Simulation summary

r²SCAN+rVV10 predicts that CrAsTe4 (P2/m) has a distance to the convex hull of 53 meV atom⁻¹, a cohesive energy of 2.95 eV per atom, a DOS(EF) of 0.35 per eV per atom, a bare electronic specific heat coefficient γ of 5.04 mJ/(mol K²), a ρ of 6.55 g/cc and a formation enthalpy with spin-orbit coupling of -0.152 eV per atom.
r²SCAN predicts that CaMgGa3 (Cmcm) has a distance to the convex hull of 28 meV atom⁻¹, a cohesive energy of 2.87 eV per atom, a DOS(EF) of 0.38 per eV per atom, a bare electronic specific heat coefficient γ of 4.45 mJ/(mol K²) and a ρ of 4.20 g/cc.
r²SCAN gives Sr2Pt2Zn (C2/c) a distance to the convex hull of 0.0 meV atom⁻¹, a cohesive energy of 4.13 eV per atom, a DOS(EF) of 0.34 per eV per atom, a bare electronic specific heat coefficient γ of 4.00 mJ/(mol K²), a ρ of 8.90 g/cc and a formation enthalpy with spin-orbit coupling of -0.809 eV per atom.
r²SCAN predicts that Eu3Os2O10 (C2/m) has a distance to the convex hull of 12 meV atom⁻¹, a cohesive energy of 5.62 eV per atom, a DOS(EF) of 0.76 per eV per atom, a bare electronic specific heat coefficient γ of 27.0 mJ/(mol K²), a ρ of 8.83 g/cc and a formation enthalpy with spin-orbit coupling of -2.219 eV per atom.
r²SCAN gives CaPtGa5 (P4/mmm) a distance to the convex hull of 84 meV atom⁻¹, a cohesive energy of 3.63 eV per atom, a DOS(EF) of 0.28 per eV per atom, a bare electronic specific heat coefficient γ of 4.62 mJ/(mol K²), a ρ of 7.47 g/cc and a formation enthalpy with spin-orbit coupling of -0.489 eV per atom.
r²SCAN predicts that K3CaF6 (P21/c) has a distance to the convex hull of 93 meV atom⁻¹, a cohesive energy of 3.96 eV per atom, a DOS(EF) of 1.03 per eV per atom, a bare electronic specific heat coefficient γ of 24.3 mJ/(mol K²) and a ρ of 2.44 g/cc.
r²SCAN predicts that La2Ni5Ga3 (Ibam) has a distance to the convex hull of 60 meV atom⁻¹, a cohesive energy of 4.42 eV per atom, a DOS(EF) of 0.67 per eV per atom, a bare electronic specific heat coefficient γ of 15.9 mJ/(mol K²) and a ρ of 7.75 g/cc.
r²SCAN predicts that Au6SiBi2 (Fm-3m) has a distance to the convex hull of 104 meV atom⁻¹, a cohesive energy of 3.22 eV per atom, a DOS(EF) of 0.37 per eV per atom, a bare electronic specific heat coefficient γ of 7.74 mJ/(mol K²), a ρ of 14.61 g/cc and a formation enthalpy with spin-orbit coupling of 0.121 eV per atom.
r²SCAN predicts that NiAuSn (Pnma) has a distance to the convex hull of 6 meV atom⁻¹, a cohesive energy of 3.93 eV per atom, a DOS(EF) of 0.43 per eV per atom, a bare electronic specific heat coefficient γ of 3.00 mJ/(mol K²), a ρ of 11.79 g/cc and a formation enthalpy with spin-orbit coupling of -0.153 eV per atom.
r²SCAN predicts that TaWB2 (Pmc21) has a distance to the convex hull of 8 meV atom⁻¹, a cohesive energy of 7.71 eV per atom, a DOS(EF) of 0.36 per eV per atom, a bare electronic specific heat coefficient γ of 3.40 mJ/(mol K²), a ρ of 14.89 g/cc and a formation enthalpy with spin-orbit coupling of -0.628 eV per atom.
r²SCAN predicts that SrPd4GaSn2 (R-3m) has a distance to the convex hull of 86 meV atom⁻¹, a cohesive energy of 4.07 eV per atom, a DOS(EF) of 0.42 per eV per atom, a bare electronic specific heat coefficient γ of 7.84 mJ/(mol K²), a ρ of 8.41 g/cc and a formation enthalpy with spin-orbit coupling of -0.617 eV per atom.
r²SCAN predicts that TaNbMoMn (F-43m) has a distance to the convex hull of 73 meV atom⁻¹, a cohesive energy of 5.87 eV per atom, a DOS(EF) of 0.36 per eV per atom, a bare electronic specific heat coefficient γ of 3.40 mJ/(mol K²), a ρ of 11.32 g/cc and a formation enthalpy with spin-orbit coupling of -0.062 eV per atom.